crystal & symmetry & method & unit-cell volume (20 atoms) [Å³] \\
\hline
La2Ir2Sn & C2/c, no. 15 & r2SCAN+rVV10 & 468.2 \\